{"formula": "InTeBr", "sg": "P21/c", "case": "holes", "xc": "HSE06 + SOC", "thermopower at 900 K for a doping level of 1e+18 cm⁻³ [μV K⁻¹]": 634, "thermopower at 900 K for a doping level of 1e+19 cm⁻³ [μV K⁻¹]": 437, "thermopower at 900 K for a doping level of 1e+20 cm⁻³ [μV K⁻¹]": 248, "thermopower at 900 K for a doping level of 1e+21 cm⁻³ [μV K⁻¹]": 103}
{"formula": "K2NaSbO4", "sg": "I-4", "xc": "WC", "computed largest energy gap near the Fermi level [eV]": 2.866, "computed ε(lowest unoccupied) − ε(highest occupied) [eV]": 2.866}
{"formula": "Sc2HfO5", "sg": "Cmcm", "case": "temperature: 300, grain: 20", "xc": "Boltzmann equation in PET-MAD, on a structure that the potential relaxed and DFT didn't", "MLIP-BTE fraction of phonon thermal conductivity arising from intermode tunneling at 300 K [%]": 3.70, "four-phonon scattering rate normalized to the total rate for heat-carrying phonons at 300 K (BTE with MLP force constants) [%]": 4.1, "mean free path above which phonons carry half of the heat at 300 K (Boltzmann transport, machine-learned potential) [nm]": 58.6, "a-axis lattice thermal conductivity at 300 K (BTE, machine-learned potential) [W m⁻¹ K⁻¹]": 14.72, "κL along b at 300 K (BTE, MLIP) [W m⁻¹ K⁻¹]": 8.25, "κL,c(300 K) from MLIP + phonon BTE [W m⁻¹ K⁻¹]": 11.59}
{"formula": "Sr2La2O5", "sg": "Cmce", "xc": "DFT-r2SCAN", "cv at 298 K [J/g·K]": 0.371}
{"formula": "FeCoPtMn5", "sg": "Pmm2", "xc": "PET-OMat-S (machine-learned potential)", "lowest Γ-point phonon frequency excluding acoustic modes (imaginary reported as negative) [cm-1]": 114.3}
{"formula": "PbAcO2Br", "sg": "I4mm", "xc": "r2SCAN+rVV10", "electron occupation of the 6s subshell per lead atom": 1.7, "mean energy of the filled lead 6s states measured from the valence band edge [eV]": -5.30, "electron occupation of the 6p subshell per lead atom": 1.1, "mean energy of the filled lead 6p states measured from the valence band edge [eV]": -2.30, "electron occupation of the 6d subshell per actinium atom": 1.2, "mean energy of the filled actinium 6d states measured from the valence band edge [eV]": -2.37}
{"formula": "CmIrH6", "sg": "R-3m", "case": "193Ir Mössbauer spectrum", "xc": "DFT-r2SCAN", "Ir isomer shift relative to Ir metal [mm/s]": 0.77}
{"formula": "NaLiSnF6", "sg": "P-31c", "xc": "DFT-r2SCAN", "n-type DOS effective mass [m_0]": 0.75, "effective conduction band density of states (300 K) [cm^-3]": 1.6e+19, "energy separation between the two lowest conduction bands [eV]": 0.75, "hole eff. mass [m_0]": 27, "effective hole mass for density of states calculations [m_0]": 39, "300 K effective density of valence-band states NV [cm^-3]": 6.1e+21}
{"formula": "C6H12N2S4", "sg": "P-1", "case": "at 4 GPa", "xc": "TASK", "remark": "doubtful", "hole effective mass mh* harmonically averaged over directions [m_0]": 1.433}
{"formula": "ErSi/c-BN(110) interface", "xc": "DFT-r2SCAN", "interfacial energy per unit area (γ_int) [J/m^2]": 2.69}
{"formula": "TiNiCuAl", "sg": "F-43m", "xc": "DFT-r2SCAN", "ΔEf [eV per atom]": -0.5}
{"formula": "ErSb2O4Cl", "sg": "P4/mmm", "xc": "DFT-r2SCAN", "remark": "4f levels left out", "formation energy relative to the convex hull [meV/atom]": 0.0, "crystallographic density Dx [g/cc]": 6.86, "formation enthalpy with spin-orbit coupling [eV per atom]": -2.223}
{"formula": "CaYRu2Si4", "sg": "Pm", "xc": "DFT-r2SCAN", "11 component of the elastic stiffness tensor in Voigt notation [GPa]": 234, "12 component of the elastic stiffness tensor in Voigt notation [GPa]": 94.9, "13 component of the elastic stiffness tensor in Voigt notation [GPa]": 69.5, "22 component of the elastic stiffness tensor in Voigt notation [GPa]": 180, "23 component of the elastic stiffness tensor in Voigt notation [GPa]": 92.1, "33 component of the elastic stiffness tensor in Voigt notation [GPa]": 222}
{"formula": "C6H26As2Mn3N8S6", "sg": "P-1", "xc": "r2SCAN+rVV10", "Pugh's ratio B/G": 2.01, "P-wave velocity VP [km s⁻¹]": 4.07, "shear wave velocity [km s⁻¹]": 2.23, "average sound velocity [km s⁻¹]": 2.48, "Debye temperature [K]": 337, "minimum lattice thermal conductivity κ_min [W m⁻¹ K⁻¹]": 0.99}
{"formula": "LaCuSbO", "sg": "P4/nmm", "xc": "DFT-r2SCAN", "Fermi-level density of states [per eV per atom]": 0.34}
{"formula": "TmPdSn", "sg": "P-62m", "xc": "DFT-r2SCAN", "remark": "metallic, and in good metals electrons carry most of the heat", "electron thermal conductivity ke at 300 K (WF law) [W m⁻¹ K⁻¹]": 19, "Pugh's ratio B/G": 2.28, "P-wave velocity VP [km s⁻¹]": 4.06, "shear wave velocity [km s⁻¹]": 2.14, "average sound velocity [km s⁻¹]": 2.39, "Debye temperature [K]": 258, "minimum lattice thermal conductivity κ_min [W m⁻¹ K⁻¹]": 0.61}
{"formula": "CuAsTeO6", "sg": "P-31c", "xc": "DFT-r2SCAN", "Fermi-level density of states g(EF) in the presence of SOC [per eV per atom]": 0.21}
{"formula": "Ga4BP5", "sg": "R3m", "case": "at 9 GPa", "xc": "DFT-PBEsol", "electron effective mass m* [m_0]": 0.41}
{"formula": "BaAg3Si", "sg": "P4/nmm", "xc": "DFT-r2SCAN", "plasma energy ħω_p [eV]": 4.10, "rms electron group velocity at EF [×10⁵ m/s]": 5.98, "λ × ρ0 [×10⁻¹⁶ Ω m²]": 19.2, "minimum unscreened plasma frequency [eV]": 3.16, "largest intraband plasma frequency [eV]": 5.52, "ρ0λ along the best axis [×10⁻¹⁶ Ω m²]": 11.4}
{"formula": "Ta2MnB2", "sg": "P4/mbm", "xc": "DFT-r2SCAN", "plasma energy ħω_p [eV]": 2.84, "rms electron group velocity at EF [×10⁵ m/s]": 2.89, "λ × ρ0 [×10⁻¹⁶ Ω m²]": 19.4, "minimum unscreened plasma frequency [eV]": 2.63, "largest intraband plasma frequency [eV]": 3.21, "ρ0λ along the best axis [×10⁻¹⁶ Ω m²]": 14.8}
{"formula": "ThNi2B2C", "sg": "I4/mmm", "xc": "PBEsol + SOC", "electrical resistivity along the a axis at 300 K [micro-ohm cm]": 20, "c-axis resistivity at 300 K [micro-ohm cm]": 33}
{"formula": "zinc-blende GaN", "sg": "F-43m", "case": "-2.4% strain applied along the [110] axis", "xc": "SCAN", "computed Eg (direct) [eV]": 2.203, "lab value": "unstrained GaN (cubic, F-43m): band gap 3.23 eV (300 K)"}
{"formula": "Li2SnP6O18", "sg": "P1", "case": "119Sn Mössbauer spectrum", "xc": "DFT-r2SCAN", "Sn isomer shift δ (vs. CaSnO3 or SnO2) [mm/s]": -0.34, "Sn quadrupole splitting [mm/s]": 0.39, "zz component of the Sn electric-field-gradient tensor in its principal axis system [×10²¹ V/m²]": -4.68, "EFG asymmetry (Sn)": 0.07}
{"formula": "SrGaAlSe4", "sg": "P4/nbm", "xc": "r2SCAN+rVV10 and r2SCAN", "electron–LO-phonon coupling constant αe": 1.02, "electron-polaron binding energy Eb [meV]": 28, "electron polaron effective mass [m_0]": 0.39, "αh": 1.60, "Eb (hole polaron) [meV]": 44, "polaron mass for holes [m_0]": 1.1}